First-principles data

- Ni$_2$SrSi$_2$ (space group #139): BEEF-vdW calculated band-gap energy 0.00 eV